With r²SCAN, we obtain for orthorhombic NiDyC2 [Amm2, orthorhombic] a unscreened plasma energy of free electrons of 3.24 eV, a least unscreened plasma energy over polarisations of 1.96 eV, a lowest plasmon of 16.66 eV, an interband onset of 0.41 eV, a sunlight absorbed by an opaque piece of 57 % and a daylight through a 10 nm film of 34 %.
With r²SCAN, we obtain for cubic Al16Pd7Hf6 [Fm-3m, cubic] a unscreened plasma energy of free electrons of 2.90 eV, a sunlight absorbed by an opaque piece of 46 %, a daylight through a 10 nm film of 18 % and a mean interband ε2 from 800 to 2500 nm of 26.
With r²SCAN, we obtain for orthorhombic Zn4Au2Y [Cmmm, orthorhombic] a unscreened plasma energy of free electrons of 6.79 eV, a least unscreened plasma energy over polarisations of 5.15 eV, a lowest plasmon of 11.98 eV, a plasmonic quality −ε1/ε2 at 633 nm of 0.41, a sunlight absorbed by an opaque piece of 27 % and a daylight through a 10 nm film of 24 %.
With r²SCAN, we obtain for tetragonal GaPt4Ca2Si3 [P-4m2, tetragonal] a unscreened plasma energy of free electrons of 4.62 eV, a least unscreened plasma energy over polarisations of 2.59 eV, a lowest plasmon of 17.01 eV, a plasmonic quality −ε1/ε2 at 633 nm of 0.78, a sunlight absorbed by an opaque piece of 34 % and a daylight through a 10 nm film of 35 %.
With r²SCAN, we obtain for tetragonal Mn2O2Se [I4/mmm, tetragonal] a unscreened plasma energy of free electrons of 6.01 eV, a lowest plasmon of 3.94 eV, a width of clear window above plasmon of 0.00 eV, a plasmonic quality −ε1/ε2 at 633 nm of 3.4 and a sunlight absorbed by an opaque piece of 35 %.
With r²SCAN, we obtain for tetragonal Ni9VTi2 [P4/mmm, tetragonal] a unscreened plasma energy of free electrons of 2.55 eV, a least unscreened plasma energy over polarisations of 2.21 eV, a lowest plasmon of 11.07 eV, a sunlight absorbed by an opaque piece of 36 %, a daylight through a 10 nm film of 8 % and a width of hyperbolic range of 0.00 eV.
Calculations on Mn2C [P-31m] with r²SCAN yield a unscreened plasma energy of free electrons of 3.45 eV, a least unscreened plasma energy over polarisations of 3.20 eV, a lowest plasmon of 12.70 eV, a sunlight absorbed by an opaque piece of 46 %, a daylight through a 10 nm film of 27 % and a width of hyperbolic range of 0.00 eV.
With r²SCAN, we obtain for monoclinic Ag5Pt2La4 [P2/m, monoclinic] a unscreened plasma energy of free electrons of 3.10 eV, a least unscreened plasma energy over polarisations of 2.76 eV, a lowest plasmon of 10.65 eV, a plasmonic quality −ε1/ε2 at 633 nm of 0.46, a sunlight absorbed by an opaque piece of 42 % and a daylight through a 10 nm film of 40 %.
Calculations on monoclinic Sn4Al2Y3 [C2/m, monoclinic] with r²SCAN yield a unscreened plasma energy of free electrons of 2.98 eV, a least unscreened plasma energy over polarisations of 2.66 eV, a lowest plasmon of 13.84 eV, a sunlight absorbed by an opaque piece of 45 %, a daylight through a 10 nm film of 18 % and a width of hyperbolic range of 0.00 eV.